## AgHg2InTe4 [I-42m]
r2SCAN + SOC results
remark: The undoped crystal's own electrons and holes change the coefficient by 10 μV/K or more up to 10¹⁹ per cm³ at 300 K, up to 10¹⁹ at 600 K and up to 10²⁰ at 900 K, and the second set's often at heavier doping and lower temperature too. Those values, of which some even have their sign reversed, hang on the gap, and on giving electrons and holes the same relaxation time. r2SCAN usually makes a gap too narrow. HSE06 gives these bands a gap of 0.25 eV
intrinsic thermopower at room temperature with a scattering rate proportional to the density of states: -55 μV K⁻¹
intrinsic thermopower at 600 K with a scattering rate proportional to the density of states: -43 μV K⁻¹
intrinsic thermopower at 900 K with a scattering rate proportional to the density of states: -38 μV K⁻¹

## ordered Hf0.5Ti0.5S2 [P2/m]
HSE06 + SOC results
intrinsic thermopower at 600 K with a scattering rate proportional to the density of states: 249 μV K⁻¹
intrinsic thermopower at 900 K with a scattering rate proportional to the density of states: 276 μV K⁻¹

## BaAg2GeSeS3 [P1]
HSE06 + SOC results
intrinsic thermopower at 900 K with a scattering rate proportional to the density of states: -137 μV K⁻¹

## CsPdCl3 [Ibam]
r2SCAN + SOC results
remark: The undoped crystal's own electrons and holes change the coefficient by 10 μV/K or more up to 10¹⁸ per cm³ at 900 K, and the second set's often at heavier doping and lower temperature too. Those values hang on the gap, and on giving electrons and holes the same relaxation time. r2SCAN usually makes a gap too narrow. HSE06 gives these bands a gap of 3.05 eV; The holes are so heavy that they may hop rather than move in bands, which the calculation assumes
intrinsic thermopower at 900 K with a scattering rate proportional to the density of states: -780 μV K⁻¹